Calculated properties

| formula | space group | theory | mean interatomic distance between sulfur and its 6 nearest neighbouring atoms [Å] |
|---|---|---|---|
| La3NOS2 | C2/m | r2SCAN | 3.088 |